Within r2SCAN meta-GGA, the (0001) face of Zn2Au2MgSc (P-3m1, no. 164) (outermost layer half a layer of Mg, subsurface AuZn) is found to have a direction-averaged surface stress (tensile positive) of 0.6 N/m.
Within r2SCAN meta-GGA, ZrCa2Si4O12 (P21/m, no. 11) is found to have a shortest Si–O distance of 1.58 Å, a shortest Zr–O distance of 2.06 Å and a shortest Ca–O distance of 2.32 Å.
C13H20BrNO2 (P-1, no. 2) was studied in r2SCAN meta-GGA, where its r2SCAN band gap without spin-orbit coupling equals 3.02 eV.
Within r2SCAN+rVV10, SnAs4Te7 (P-3m1, no. 164) is found to have a DOS at the Fermi level (SOC included) of 0.017 per eV per atom.
S on Si's site in Ca2SiS4 (Pnma) (in the growth that favours it most) was studied in r2SCAN with HSE06 band edges, where its defect formation enthalpy with the Fermi energy at midgap equals 2.32 eV.
InIr5Mg2Si2 (P4/mbm, no. 127) was studied in r2SCAN meta-GGA, where its shortest Ir–Si distance equals 2.35 Å, its shortest Mg–Si distance equals 2.69 Å and its shortest Ir–In distance equals 2.73 Å.
GaLa2Sb4 (P-4m2, no. 115) was studied in r2SCAN+rVV10, where its plasma energy ħω_p equals 4.12 eV, its root-mean-square Fermi velocity equals 8.03 ×10⁵ m/s, its resistivity–mean free path product (ρλ) equals 26.7 ×10⁻¹⁶ Ω m², its lowest plasma frequency ωp equals 1.32 eV, its highest plasma frequency ωp in any direction equals 4.95 eV and its resistivity × MFP along the best axis equals 18.8 ×10⁻¹⁶ Ω m².
Within r2SCAN meta-GGA, CuY2B2 (Cmmm, no. 65) (remark: metallic, and in good metals electrons carry most of the heat) is found to have a Pugh's ratio B/G of 1.87, a longitudinal speed of sound of 5.57 km s⁻¹, a transverse speed of sound of 3.11 km s⁻¹, an average elastic wave velocity vm of 3.46 km s⁻¹, a Debye temperature (ΘD) of 409 K and a minimum lattice thermal conductivity of 1.0 W/m·K.
Within r2SCAN+rVV10, AgLaTeSe (P21/c, no. 14) is found to have an average electron effective mass of 0.38 mₑ.
Within r2SCAN with HSE06 band edges, N on P's site in marcasite-type FeP2 (Pnnm) is found to have an emission FWHM at 300 K for electron capture in charge state +1 of 0.28 eV.
Within r2SCAN meta-GGA, Rh2Al5 (P63/mmc) (at 300 K) (remark: metallic, and in good metals electrons carry most of the heat; the lattice part leaves out scattering by electrons, so may be too high) is found to have an electronic thermal conductivity LσT at 300 K (Wiedemann–Franz) of 32 W/m·K, a lattice heat conductivity of 5.2 W/m·K, an isotopically pure κph of 5.2 W/m·K, a lattice thermal conductivity at a grain size of 100 nm of 3.5 W/m·K, a phonon thermal diffusivity of 2.2 mm²/s, a CV/V of 2.43 MJ/(m³ K) and an anharmonic phonon line width in % of frequency (heat-capacity-weighted average) of 1.4.
Within r2SCAN meta-GGA, Sr3Li4Si2N6 (C2/m, no. 12) is found to have a volume of 12.7 Å3/atom.
a vertical BiOBr/SiH heterostructure of monolayers was studied in r2SCAN+rVV10 with HSE06 band edges (remark: this method failed a lab check: barrier for holes), where its valence-band offset (bottom layer minus the top layer) equals 2.51 eV.
DyLiO2 (P21/c, no. 14) was studied in r2SCAN meta-GGA, where its elastic shear modulus equals 50.7 GPa, its Young's modulus E equals 133 GPa, its Poisson's ratio equals 0.31, its calculated density equals 6.46 g cm⁻³, its K equals 110 GPa and its universal anisotropy equals 0.55.
Within r2SCAN meta-GGA, the amorphous-SiO2/mostly crystalline HfO2 interface with an oxide layer of Mo and Tm in a 50:50 ratio (remark: a learned potential made the glass) is found to have a Vt shift of -0.023 V, an extra thickness of 3.488 Å and an energy per cation with respect to the bulk crystalline oxide of -0.068 eV.
Within r2SCAN meta-GGA, the neutral point defect V_{Ba} in clathrate-I Pt3Ba4Si20 (Ba-rich regime) is found to have an E_form of 2.92 eV.
Within r2SCAN meta-GGA, Pd14MnTa (P4/mmm, no. 123) is found to have a magnetic polarization J of 0.25 T and a DOS spin polarization at EF of -21 %.
Within HSE06 hybrid DFT, migration of the Ga_{Zr}–V_{Zr} pair in monoclinic zirconium dioxide (5- charge state) (remark: The guest and the vacancy have formal charges of one sign, so they may repel, and be kept together only by the definition; this method missed its lab check) is found to have a ΔEm ([0 1 0] direction) of 2.56 eV.
Ce5C2Br9 (Pnma, no. 62) was studied in r2SCAN+U shifted to the HSE06 gap, where its refractive index at 589 nm for light polarized along a equals 2.30, its refractive index n along [010] at λ = 589 nm equals 2.21 and its RI at 589 nm (along c) equals 2.37.
Within r2SCAN+rVV10, Ag(111) on TaC(110) (rock salt structure) is found to have a separation work of 2.70 J m-2, an interfacial work of adhesion (bounded above by 2γ of the metal) of 2.48 J m-2, an equilibrium contact angle of 0 ° and an interfacial separation of 2.25 Å.
Within r2SCAN meta-GGA, AlNi4La (P-6m2, no. 187) is found to have a real relative permittivity (n² − k²) at 633 nm of -5.6 and an imaginary part of the dielectric function at 633 nm of 20.
Within r2SCAN+D3(BJ), Hf2SnS5Se (P3m1) (-1.5% biaxial strain in the (0001) plane) is found to have a harmonic average of the effective mass of holes over crystal directions of 0.320 mₑ, an E_strain of 5.902 meV/atom and a mean in-plane stress σ∥ (positive = tensile) of -2.722 GPa.
Ca2AlNbO6 (P21/c) was studied in MACE-MPA-0 (machine-learned potential), where its arithmetic mean of the Voigt and Reuss shear moduli equals 96.16 GPa, its E_Hill equals 242.4 GPa, its Hill-averaged Poisson ratio equals 0.261, its longitudinal wave speed cL in a polycrystal equals 8.321 km s⁻¹, its transverse elastic wave velocity in the polycrystal equals 4.734 km s⁻¹ and its elastic Debye temperature θD equals 695.0 K.
GeSb2Se4 (R3m, no. 160) was studied in r2SCAN+rVV10, where its ΔEf equals -0.23 eV per atom.
PdMg6 (Cmcm, no. 63) was studied in r2SCAN meta-GGA, where its PDOS(EF) of palladium 4d orbitals per eV per atom of Pd equals 0.085.
Sn2AgPdLa (P4/nmm, no. 129) was studied in r2SCAN meta-GGA, where its imaginary part of the dielectric constant due to interband transitions at 0.5 eV equals 47, its imaginary part of the dielectric constant due to interband transitions at 0.75 eV equals 30, its imaginary part of the dielectric constant due to interband transitions at 1 eV equals 19, its imaginary part of the dielectric constant due to interband transitions at 1.25 eV equals 15, its imaginary part of the dielectric constant due to interband transitions at 1.5 eV equals 16 and its imaginary part of the dielectric constant due to interband transitions at 2 eV equals 15.
P-type transport in AuSrBaN (Cmcm, no. 63) was studied in r2SCAN+SOC (remark: The undoped crystal's own electrons and holes change the coefficient by 10 μV/K or more up to 10¹⁹ per cm³ at 300 K, up to 10²⁰ at 600 K and up to 10²¹ at 900 K, and the second set's often at heavier doping and lower temperature too. Those values, of which some even have their sign reversed, hang on the gap, and on giving electrons and holes the same relaxation time. r2SCAN usually makes a gap too narrow), where its S (600 K, doping 1e+18 cm⁻³) equals -51 μV K⁻¹, its S (600 K, doping 1e+19 cm⁻³) equals 10 μV K⁻¹, its S (600 K, doping 1e+20 cm⁻³) equals 205 μV K⁻¹ and its S (600 K, doping 1e+21 cm⁻³) equals 99 μV K⁻¹.
C on O's site in MgSO4 (Pnma) (site 8d at 0.12 0.07 0.34) was studied in DD-RSH-CAM, where its ε(−2/−1) − Ev equals 7.00 eV and its Ec − ε(−2/−1) equals 3.84 eV.
Within r2SCAN meta-GGA, SnAg3Y2 (Fmmm, no. 69) is found to have a density of electronic states at εF of 0.57 per eV per atom.
NpCd2YO6 (R3, no. 146) was studied in r2SCAN+U, where its local magnetic moment on Np equals 1.87 μ_B.
Within r2SCAN meta-GGA, Au2Na2SeS (Amm2, no. 38) is found to have an electron effective mass along a of 0.40 mₑ, an electron effective mass along the b axis of 0.56 mₑ and a conduction-band effective mass along c of 0.63 mₑ.
Within r2SCAN+rVV10 with HSE06 band edges, the point defect Cl_{O} in PtO2N2 (R-3m, no. 166) (remark: further charges may be stable) is found to have a zero-phonon line energy E_ZPL for capture of an electron by the defect with charge +1 of 1.72 eV, a lattice reorganization energy λ (e⁻ capture, initial q = +1) of 0.57 eV, a mean phonon energy of the q → q − 1 electron-capture transition with q = +1 of 32 meV, a lower bound on the HR factor for electron capture at charge +1 of 18.2, a classical electron capture barrier for charge state +1 of 0.57 eV and a luminescence peak if a centre of charge +1 captures an electron radiatively of 1.14 eV.